| crystal | symmetry | theory | result | measured |
|---|---|---|---|---|
| rhombohedral CdSnO<sub>3</sub> | - | DFT-PBEsol | elastic constant C<sub>44</sub> 31.43 GPa; Poisson's ratio (Voigt–Reuss–Hill average) 0.358; longitudinal wave velocity of the polycrystalline aggregate 5.375 km/s; S-wave velocity of the polycrystalline material 2.530 km/s; Debye characteristic temperature from elastic data 359.9 K | CdSnO3 (perovskite structure, Pnma): longitudinal speed of sound = 6.33 km/s (polycrystal), transverse speed of sound = 3.38 km/s (polycrystal) |
| Sr<sub>2</sub>CaRh<sub>4</sub>Sn<sub>3</sub> | P-4m2 | DFT (r2SCAN) | ρλ along the worst axis 28.9 ×10⁻¹⁶ Ω m² | - |
| AgGa8Al5 | I-4 | DFT (r2SCAN) | density 5.19 g/cm³ | - |
| Na4Al3Ge3O12Br | P-43n | DFT (r2SCAN) | mean phonon frequency ⟨ω⟩ for Na atoms 184 cm⁻¹; mean phonon frequency ⟨ω⟩ for Al atoms 488 cm⁻¹; mean phonon frequency ⟨ω⟩ for Ge atoms 307 cm⁻¹; mean phonon frequency ⟨ω⟩ for O atoms 484 cm⁻¹; mean phonon frequency ⟨ω⟩ for Br atoms 75 cm⁻¹ | - |